When V3B2 (#127) is calculated with SevenNet-l3i5 (machine-learned potential), the unit cell volume (Z = 2) is 99.05 Å³.